{"formula": "MgSiAs2", "sg": "Pna21", "xc": "r2SCANh", "unit cell volume [Å³]": 373.9, "number of atoms in the cell": 16}
{"formula": "LiSrNp2O8", "sg": "C2/m", "xc": "DFT (r2SCAN)", "unit cell volume [Å³]": 354.5, "number of formula units Z": 2, "volume per atom [Å³]": 14.77}